Calculated properties

Crystal & Space group & System & Functional & Seebeck coefficient with 10¹⁹ electrons per cm³ at 300 K, with scattering in proportion to the density of states [μV/K] & Seebeck coefficient with 10¹⁹ holes per cm³ at 300 K, with scattering in proportion to the density of states [μV/K] \\
\hline
Sc2CO & No. 166 & temperature: 300, bands: hse06, doping: 19 & Boltzmann transport with scattering in proportion to the density of states (r²SCAN's bands fitted to HSE06's, with spin-orbit coupling) & -212 & 251 \\